Computed values

Calculations on HfZrPtAu intermetallic (#99) with OFR2 yield a unit cell volume (4 atoms) of 74.75 Å³.

With r2SCAN+rVV10, we obtain for cesium gallium telluride (CsGaTe<sub>2</sub>) (#15) a unit-cell volume of 634.2 Å³ and a number of formula units Z of 4.

Calculations on Sc<sub>2</sub>MnNiAu<sub>8</sub> intermetallic (#139) with DFT-r2SCAN yield a unit-cell volume of 415.5 Å³ and a number of formula units Z of 2.

Calculations on Ti2ZnAl3 (P63/mmc) with DFT-r2SCAN yield a unit cell volume of 185.5 Å³, a number of formula units Z of 2 and a volume per atom of 15.46 Å³.

With DFT-r2SCAN, we obtain for SrSeO<sub>3</sub> (#11) a unit-cell volume of 153.5 Å³ and a number of formula units Z of 2.

Calculations on ZrHfSiGe (#25) with PET-OMAD-S (machine-learned potential) yield a cell volume V of 143.6 Å³ and a number of formula units Z of 2.

With DFT-HSE06, we obtain for CsInWO<sub>4</sub>BrCl (#12) a volume of the unit cell of 879.5 Å³ and a number of atoms in the cell of 36.

Calculations on zirconium telluride (ZrTe<sub>3</sub>) (#11) with optB86b-vdW yield a cell volume (Z = 2) of 232.1 Å³.

With DFT-r2SCAN, we obtain for Ge<sub>3</sub>Si (#12) a volume of the conventional unit cell (16 atoms) of 352.8 Å³.

With B3LYP, we obtain for MgB<sub>2</sub>Te<sub>4</sub> (#87) a volume of the conventional unit cell (14 atoms) of 405.2 Å³ and a volume per atom of 28.95 Å³.

With r2SCAN+D4, we obtain for delta-GaSe a volume of the unit cell (16 atoms) of 394.7 Å³.

Calculations on calcium manganese phosphide (CaMn<sub>2</sub>P<sub>2</sub>) (#164) with DFT-r2SCAN yield a unit-cell volume (Z = 1) of 97.05 Å³.

With DFT-PBEsol, we obtain for W<sub>3</sub>Rh<sub>2</sub>Pt intermetallic (#123) a unit cell volume (Z = 1) of 87.88 Å³ and a volume per atom of 14.65 Å³.

Calculations on Pb<sub>2</sub>CuFeO<sub>3</sub>S (#129) with DFT-PBEsol yield a volume of the unit cell (Z = 2) of 235.0 Å³.

Calculations on CdZn5O6 (P3m1) with DFT-r2SCAN yield a unit cell volume (12 atoms) of 149.6 Å³.

With DFT-HSE06, we obtain for rubidium silver hydride (Rb<sub>4</sub>AgH<sub>5</sub>) (#166) a conventional cell volume (hexagonal axes) of 671.9 Å³ and a number of formula units Z of 3.

Calculations on Sr23SnW7MoO48 (P-1) with r2SCANh yield a unit cell volume (80 atoms) of 1171 Å³.

Calculations on Co6HfTaTiSi6 (Fmm2) with DFT-r2SCAN yield a unit-cell volume (60 atoms) of 761.1 Å³.

Calculations on PtAl2In2Ga (P-4m2) with r2SCAN+SOC yield a conventional cell volume of 122.0 Å³, a number of atoms in the cell of 6 and a volume per atom of 20.33 Å³.

With DFT (LDA), we obtain for InAl<sub>3</sub>P<sub>3</sub>As (#25) a conventional cell volume of 173.5 Å³ and a number of atoms in the cell of 8.

Calculations on Li<sub>2</sub>HgSiSe<sub>4</sub> (#39) with DFT-HSE06 yield a volume of the conventional unit cell of 781.5 Å³ and a number of formula units Z of 4.

Calculations on calcium yttrium telluride (CaY<sub>3</sub>Te<sub>4</sub>) (#221) with r2SCAN+rVV10 yield a unit cell volume of 235.1 Å³, a number of formula units Z of 1 and a volume per atom of 29.39 Å³.

Calculations on Na<sub>3</sub>Li<sub>3</sub>Bi<sub>2</sub> intermetallic (#187) with PET-OMAD-S+D3(BJ) (machine-learned potential) yield a volume of the unit cell (8 atoms) of 193.4 Å³ and a volume per atom of 24.18 Å³.

With DFT-r2SCAN, we obtain for KLi2As (Pmmn) a volume of the conventional unit cell of 186.6 Å³ and a number of atoms in the cell of 8.

With HSEsol, we obtain for cesium yttrium cadmium selenide (CsYCdSe<sub>3</sub>) (#63) a conventional cell volume of 739.4 Å³ and a number of atoms in the cell of 24.

Calculations on ErVO4 (I41/amd) with optB88-vdW yield a conventional cell volume of 315.6 Å³ and a number of atoms in the cell of 24.

With DFT-r2SCAN, we obtain for lithium tantalum oxide (LiTaO<sub>3</sub>) (#167) a unit cell volume (hexagonal axes, Z = 6) of 318.2 Å³ and a volume per atom of 10.61 Å³.

With DFT-r2SCAN, we obtain for VWCu<sub>2</sub> intermetallic (#147) a cell volume V of 1050 Å³, a number of formula units Z of 20 and a volume per atom of 13.13 Å³.

With MACE-MPA-0+D3(BJ) (machine-learned potential), we obtain for Na<sub>2</sub>ZnSnSSe<sub>3</sub> (#8) a cell volume V of 394.0 Å³ and a number of atoms in the cell of 16.

Calculations on Zr6PtGe2 (P-62m) with DFT-r2SCAN yield a unit cell volume (Z = 1) of 183.7 Å³.

Calculations on YV4S8 (P63/mmc) with DFT-r2SCAN yield a volume of the conventional unit cell (26 atoms) of 492.4 Å³.

Calculations on ThMo<sub>2</sub>Si<sub>2</sub>C (#123) with DFT-r2SCAN yield a volume of the conventional unit cell of 96.06 Å³ and a number of formula units Z of 1.